First-principles data

Within DFT-PBEsol, MgLu2GeO6 (R-3, rhombohedral) is found to have an electron effective mass of 0.37 m_e. Li3Sc3SiS8 (R-3m) was studied in DFT (r2SCAN), where its electron effective mass equals 0.45 m_e. Within r2SCAN+rVV10, FrCeCdSe3 (Cmcm, orthorhombic) is found to have an electron effective mass of 23.00 m_e. Within DFT-PBEsol, YMoN3 (Ama2, orthorhombic) (remark: doubtful) is found to have an electron effective mass of 0.65 m_e. Within DFT (r2SCAN), aluminium sulphide (Fddd, orthorhombic) is found to have an electron effective mass of 0.56 m_e. Within DFT-PBEsol, silver tetrathioarsenate (Pmn21, orthorhombic) (at p = 1 GPa) is found to have an electron effective mass of 0.09 m_e. Within WC, Li2MnCl4 (Cmmm, orthorhombic) (remark: doubtful) is found to have an electron effective mass of 1.79 m_e. C34H22S4 (C2/m, monoclinic) (at p = 1.5 GPa) was studied in DFT (LDA), where its electron effective mass equals 1.58 m_e. TiHf2S2Se4 (C2, monoclinic) was studied in hybrid DFT (HSE06), where its electron effective mass equals 0.55 m_e. Within r2SCAN+rVV10, GeO (Imm2) is found to have an electron effective mass of 0.80 m_e. H6SeSBr2 (R3m, rhombohedral) was studied in rev-vdW-DF2 (remark: doubtful: it relaxed to a cell whose proportions differ from the given one's by over 8%), where its electron effective mass equals 0.54 m_e. Within r2SCAN+rVV10, sulfurous dichloride (P21/c, monoclinic) is found to have an electron effective mass of 4.40 m_e. Within DFT (r2SCAN), RbBr2F11 (I4/mcm) is found to have an electron effective mass of 4.60 m_e. BaSr(CN2)Br2 (Cm, monoclinic) was studied in DFT (r2SCAN), where its electron effective mass equals 0.46 m_e. ScAl(BO3)2 (R-3, rhombohedral) was studied in DFT (r2SCAN), where its electron effective mass equals 3.90 m_e. KNaAl2O(AsO4)2 (Pnma) was studied in DFT (r2SCAN), where its electron effective mass equals 0.49 m_e.